GGA-PBEsol gives GaAgTe₂ in I4̄2d a compression modulus of 49 GPa. In experiments on it, the bulk modulus is 35.7 GPa (chalcopyrite).
r²SCAN predicts that K2FeCuSb2 in P-4m2 has a compression modulus of 28 GPa.
GGA-PBE predicts that Al₂Ti in Cmmm has a compression modulus of 109 GPa.
r2SCAN+rVV10 gives In₂SiF₆ in Fm3̄m a compression modulus of 27 GPa.